Calculated properties

Compound  Space group  Method  Largest altermagnetic band splitting [eV]  avg. altermagnetic splitting ΔE_avg [eV]  Energy gain of the most stable altermagnetic configuration over the lowest non-altermagnetic one [meV per magnetic atom]
MnNbO4  I41md  r²SCAN+U  0.28  0.099  0.0
NdFeO3  Pnma  r²SCAN+U  0.10  0.013  32.1
orthorhombic perovskite TbFeO3  -  r2SCAN  0.10  0.018  36.5